PET-MAD-S 1.6 (machine-learned potential) predicts that Pt3AuAs8 (space group R-3) has a cell volume (hexagonal axes) of 673.8 Å³ and a number of atoms in the cell of 36. r2SCAN+rVV10 gives LiSrN (space group P-6m2) a cell volume of 42.66 Å³ and a number of atoms in the cell of 3. r2SCAN gives NbNiSi2 (space group P4/nmm) a cell volume (Z = 2) of 109.8 Å³. PET-OMat-S (machine-learned potential) gives Li2Be2CTe (space group P4mm) (remark: doubtful: it relaxed to a cell whose proportions differ from the given one's by over 8%) a cell volume (6 atoms) of 76.81 Å³.